r²SCAN run on rhombohedral Sc4Pt3Au intermetallic (R-3m) finished: Sc 3d PDOS at EF (states/eV/Sc atom) = 0.51, Pt 5d PDOS at EF (states/eV/Pt atom) = 0.21, Au 5d PDOS at EF (states/eV/Au atom) = 0.078
r²SCAN run on orthorhombic scandium gallium telluride Sc4GaTe (Pnma) finished: Sc 3d PDOS at EF (states/eV/Sc atom) = 0.77, Ga 4s PDOS at EF (states/eV/Ga atom) = 0.012, Ga 4p PDOS at EF (states/eV/Ga atom) = 0.19, Te 5s PDOS at EF (states/eV/Te atom) = 0.006, Te 5p PDOS at EF (states/eV/Te atom) = 0.044
r²SCAN run on trigonal Nb3Co4Ga2 intermetallic (P-3m1) finished: Nb 4d PDOS at EF (states/eV/Nb atom) = 0.61, Co 3d PDOS at EF (states/eV/Co atom) = 0.33, Ga 4s PDOS at EF (states/eV/Ga atom) = 0.021, Ga 4p PDOS at EF (states/eV/Ga atom) = 0.14
r²SCAN run on rhombohedral La2Co3Ni intermetallic (R-3m) finished: La 5d PDOS at EF (states/eV/La atom) = 0.42, La 4f PDOS at EF (states/eV/La atom) = 0.080, Co 3d PDOS at EF (states/eV/Co atom) = 0.50, Ni 3d PDOS at EF (states/eV/Ni atom) = 0.29
r2SCAN+rVV10 run on rhombohedral copper gallium telluride CuGaTe2 (R3m) finished: Cu 3d PDOS at EF (states/eV/Cu atom) = 0.11, Ga 4s PDOS at EF (states/eV/Ga atom) = 0.073, Ga 4p PDOS at EF (states/eV/Ga atom) = 0.042, Te 5s PDOS at EF (states/eV/Te atom) = 0.010, Te 5p PDOS at EF (states/eV/Te atom) = 0.14
r²SCAN run on monoclinic nickel tin phosphide NiSnP (P21/c) finished: Ni 3d PDOS at EF (states/eV/Ni atom) = 0.15, Sn 5s PDOS at EF (states/eV/Sn atom) = 0.018, Sn 5p PDOS at EF (states/eV/Sn atom) = 0.084, P 3p PDOS at EF (states/eV/P atom) = 0.16
r2SCAN+rVV10 run on Sb (I41/amd) finished: Sb 5s PDOS at EF (states/eV/Sb atom) = 0.061, Sb 5p PDOS at EF (states/eV/Sb atom) = 0.43
r²SCAN run on monoclinic barium gold silicide BaAu11Si (C2/m) finished: Ba 5d PDOS at EF (states/eV/Ba atom) = 0.34, Au 5d PDOS at EF (states/eV/Au atom) = 0.071, Si 3p PDOS at EF (states/eV/Si atom) = 0.38